- Ga$_2$Ni$_{15}$Y$_2$ (space group R$\bar{3}$m): DFT-r2SCAN EFG V$_{zz}$ (Y) 4.98 ×10²¹ V/m², yttrium electric field gradient (EFG) asymmetry parameter 0.00, EFG V$_{zz}$ (Ga) 2.76 ×10²¹ V/m², gallium electric field gradient (EFG) asymmetry parameter 0.00, magnitude of C$_Q$(Ga) 11.4 MHz, highest nuclear quadrupole resonance frequency of gallium 5.71 MHz
- paracelsian-type Ga$_2$SrSi$_2$O$_8$: DFT-r2SCAN EFG V$_{zz}$ (Sr) -4.32 ×10²¹ V/m², strontium electric field gradient (EFG) asymmetry parameter 0.97, magnitude of C$_Q$(Sr) 31.9 MHz, highest nuclear quadrupole resonance frequency of strontium 4.88 MHz
- TiS$_2$ (space group R$\bar{3}$m): r2SCAN+rVV10 EFG V$_{zz}$ (Ti) -1.72 ×10²¹ V/m², titanium electric field gradient (EFG) asymmetry parameter 0.00, magnitude of C$_Q$(Ti) 10.3 MHz, highest nuclear quadrupole resonance frequency of titanium 2.20 MHz, EFG V$_{zz}$ (S) -1.47 ×10²¹ V/m², sulfur electric field gradient (EFG) asymmetry parameter 0.00
- NbZrHf$_2$O (space group P4/mmm): DFT-r2SCAN EFG V$_{zz}$ (Hf) 8.39 ×10²¹ V/m², hafnium electric field gradient (EFG) asymmetry parameter 0.16, magnitude of C$_Q$(Hf) 684 MHz, highest nuclear quadrupole resonance frequency of hafnium 146 MHz, EFG V$_{zz}$ (Zr) 3.50 ×10²¹ V/m², zirconium electric field gradient (EFG) asymmetry parameter 0.00
- 1T-Sc$_2$CCl$_2$: r2SCAN+rVV10 EFG V$_{zz}$ (Cl) 1.41 ×10²¹ V/m², chlorine electric field gradient (EFG) asymmetry parameter 0.00, magnitude of C$_Q$(Cl) 2.78 MHz, highest nuclear quadrupole resonance frequency of chlorine 1.39 MHz
- In$_5$Ti$_5$Hf$_2$ (space group C2/m): DFT-r2SCAN EFG V$_{zz}$ (Hf) -9.66 ×10²¹ V/m², hafnium electric field gradient (EFG) asymmetry parameter 0.12, magnitude of C$_Q$(Hf) 787 MHz, highest nuclear quadrupole resonance frequency of hafnium 169 MHz
- InAg$_2$Sc$_2$ (space group P4/mbm): DFT-r2SCAN EFG V$_{zz}$ (Sc) -2.20 ×10²¹ V/m², scandium electric field gradient (EFG) asymmetry parameter 0.94, magnitude of C$_Q$(Sc) 11.7 MHz, highest nuclear quadrupole resonance frequency of scandium 2.27 MHz, EFG V$_{zz}$ (Ag) -6.04 ×10²¹ V/m², silver electric field gradient (EFG) asymmetry parameter 0.72
- Pt$_4$Pd$_3$Zr$_2$ (space group C2/m): DFT-r2SCAN EFG V$_{zz}$ (Zr) -3.74 ×10²¹ V/m², zirconium electric field gradient (EFG) asymmetry parameter 0.15, magnitude of C$_Q$(Zr) 15.9 MHz, highest nuclear quadrupole resonance frequency of zirconium 4.76 MHz
- Sc6Rh5Al (space group Immm): DFT-r2SCAN EFG V$_{zz}$ (Al) -0.20 ×10²¹ V/m², aluminum electric field gradient (EFG) asymmetry parameter 0.34, magnitude of C$_Q$(Al) 0.710 MHz, highest nuclear quadrupole resonance frequency of aluminum 0.208 MHz
- Pu$_2$ICl$_3$ (space group C2/m): r2SCAN+U EFG V$_{zz}$ (I) 7.35 ×10²¹ V/m², iodine electric field gradient (EFG) asymmetry parameter 0.09, magnitude of C$_Q$(I) 122 MHz, highest nuclear quadrupole resonance frequency of iodine 36.6 MHz
- ZnFeHf$_2$ (space group P4/mmm): DFT-r2SCAN EFG V$_{zz}$ (Zn) -0.06 ×10²¹ V/m², zinc electric field gradient (EFG) asymmetry parameter 0.00, magnitude of C$_Q$(Zn) 0.172 MHz, highest nuclear quadrupole resonance frequency of zinc 0.052 MHz
- NbCuFr$_2$S$_4$ (space group Fddd): r2SCAN+rVV10 EFG V$_{zz}$ (Nb) -5.49 ×10²¹ V/m², niobium electric field gradient (EFG) asymmetry parameter 0.41, magnitude of C$_Q$(Nb) 42.5 MHz, highest nuclear quadrupole resonance frequency of niobium 6.98 MHz, EFG V$_{zz}$ (S) 3.78 ×10²¹ V/m², sulfur electric field gradient (EFG) asymmetry parameter 0.46
- SnGaIn$_2$Ag (space group P4/nmm): DFT-r2SCAN EFG V$_{zz}$ (Ag) -3.33 ×10²¹ V/m², silver electric field gradient (EFG) asymmetry parameter 0.00, EFG V$_{zz}$ (Ga) 3.74 ×10²¹ V/m², gallium electric field gradient (EFG) asymmetry parameter 0.00, magnitude of C$_Q$(Ga) 15.5 MHz, highest nuclear quadrupole resonance frequency of gallium 7.74 MHz
- Cs2Fe2Br7 (space group Cm): r2SCAN+U+rVV10 EFG V$_{zz}$ (Cs) -4.32 ×10²¹ V/m², cesium electric field gradient (EFG) asymmetry parameter 0.46, magnitude of C$_Q$(Cs) 0.358 MHz, highest nuclear quadrupole resonance frequency of cesium 0.075 MHz
- RbC$_2$N$_2$I$_3$ (space group Pmmn): r2SCAN+rVV10 EFG V$_{zz}$ (Rb) 2.91 ×10²¹ V/m², rubidium electric field gradient (EFG) asymmetry parameter 0.50, magnitude of C$_Q$(Rb) 9.38 MHz, highest nuclear quadrupole resonance frequency of rubidium 4.88 MHz, EFG V$_{zz}$ (C) -3.24 ×10²¹ V/m², carbon electric field gradient (EFG) asymmetry parameter 0.10
- Mn$_2$O$_4$B (space group P2$_1$/c): r2SCAN+U EFG V$_{zz}$ (B) 2.68 ×10²¹ V/m², boron electric field gradient (EFG) asymmetry parameter 0.20, magnitude of C$_Q$(B) 2.63 MHz, highest nuclear quadrupole resonance frequency of boron 1.32 MHz